DFT results

At the r2SCAN level, IrInO4 in P2_1/c, #14 shows a K0 of 205 GPa.
At the r²SCAN+rVV10 level, C7H13N3O3 in P21 shows a K0 of 15 GPa.